AcNpO4 (C2/c) by DFT-r2SCAN → cell volume per atom 15.7 Å³/atom
Cu$_{2}$AlF$_{6}$ (No. 58) by r2SCAN+U → Cu magnetic moment 0.43 μ_B
a-SiO (atomic ratio Si:O = 33.3:66.7), tin on the silicon site by DFT-HSE06 (remark: this method failed its lab check; a learned potential made the glass; HSE06 spreads holes too much in silica) → standard deviation of the (+1/0) charge transition level above the VBM across sites 0.28 eV, standard deviation of the (0/-1) charge transition level above the VBM across sites 0.17 eV, standard deviation of the (-1/-2) charge transition level above the VBM across sites 0.42 eV, standard deviation of the (0/-2) charge transition level above the VBM across sites 0.22 eV
Al$_{0.4375}$Ga$_{0.5625}$As$_{0.6875}$P$_{0.3125}$/Ge heterostructure, pseudomorphic on GaAs(110) by HSE06 + SOC (remark: this method failed a lab check: barrier for electrons) → barrier height for electrons going from Al$_{0.4375}$Ga$_{0.5625}$As$_{0.6875}$P$_{0.3125}$ to Ge -0.265 eV
InSbS$_{4}$ (No. 74) by DFT-HSE06 → calculated minimum direct band gap 0.97 eV, calculated energy gap including spin-orbit interaction 0.89 eV, calculated spin-orbit-corrected direct band-gap energy 0.98 eV
Cs2KLuI6 (Fm-3m) by DFT-HSE06 → calculated minimum direct band gap 4.55 eV, calculated energy gap including spin-orbit interaction 4.30 eV, calculated spin-orbit-corrected direct band-gap energy 4.30 eV
RbK2Cu3P2 (R-3m) by DFT-r2SCAN → average volume of rubidium atoms by Bader partitioning 28.1 Å^3, average volume of potassium atoms by Bader partitioning 20.5 Å^3, average volume of copper atoms by Bader partitioning 19.2 Å^3, average volume of phosphorus atoms by Bader partitioning 31.3 Å^3
Ba2MgIrO6 (Fm-3m), 193Ir Mössbauer spectrum by DFT-r2SCAN → iridium isomer shift referenced to metallic iridium 0.77 mm/s
LuAgPb (No. 189) by DFT-HSE06 → calculated energy gap including spin-orbit interaction 0.00 eV
wurtzite MgTe, free carriers (electrons) by r2SCAN + SOC → thermopower at 300 K for a doping level of 1e+18 cm⁻³ -286 μV K⁻¹, thermopower at 300 K for a doping level of 1e+19 cm⁻³ -115 μV K⁻¹, thermopower at 300 K for a doping level of 1e+20 cm⁻³ -81 μV K⁻¹, thermopower at 300 K for a doping level of 1e+21 cm⁻³ -52 μV K⁻¹
LiReO$_{2}$F$_{4}$ (No. 113), p-type carriers by r2SCAN + SOC (remark: The holes are so heavy that they may hop rather than move in bands, which the calculation assumes) → thermopower at 300 K for a doping level of 1e+18 cm⁻³ 862 μV K⁻¹, thermopower at 300 K for a doping level of 1e+19 cm⁻³ 663 μV K⁻¹, thermopower at 300 K for a doping level of 1e+20 cm⁻³ 465 μV K⁻¹, thermopower at 300 K for a doping level of 1e+21 cm⁻³ 264 μV K⁻¹
InTa$_{2}$S$_{4}$ (No. 44) by DFT-r2SCAN → Ta–S nearest-neighbor distance 2.47 Å, In–S nearest-neighbor distance 3.01 Å
Li$_{2}$CaMgF$_{6}$ (No. 146) by DFT-HSE06 → calculated min. direct gap 9.699 eV
CaLa2Te4 (Cmcm) by r2SCAN+rVV10 → calculated spin-orbit-corrected direct band-gap energy 1.14 eV
Pnma NiSi(001) on P2/c ScTaO4(010) by r2SCAN+rVV10 → closest atomic contact across the interface 1.78 Å, dipole potential step across the interface 1.87 eV
C$_{38}$H$_{24}$Co$_{2}$N$_{6}$O$_{10}$ (No. 2) by r2SCAN+rVV10 → exfoliation energy of the unrelaxed monolayer 26.2 meV/Å², stacking period per layer in the parent crystal 6.79 Å, shortest interatomic distance between layers 1.87 Å